First-principles data

At the r2SCAN+U+rVV10 shifted to the HSE06 gap level, RbLiCoBr4 (space group P21/m) shows a refractive index at long wavelengths of 1.74, an electronic permittivity of 3.03, a refractive index at 589 nm of 1.77, a birefringence at long wavelengths of 0.033, a birefringence at 589 nm of 0.036 and a Abbe number of 31.